DFT results

Task: estimate the DFT (PBEsol) result for Fe₇Co [P2/m].
Answer: magnetic moment 17.66 μB/formula unit

Q: What does DFT (r2SCAN) give for OsAlB [Cmcm]?
A: The total magnetic moment is 0.00 μB per formula unit.

Q: What does r2SCAN+rVV10 give for HgCdAsBr [P2/m]?
A: The total spin moment per formula unit is 0.00 μB.

Q: What does hybrid DFT (HSE06) give for TlCuThSe3 [Cmcm]?
A: The net magnetic moment is 0.00 μB per formula unit.